Computed values

SnPdTe3S [Cm] was studied in HSE06+D3(BJ) (remark: doubtful), where its cell volume (12 atoms) equals 284.1 Å³.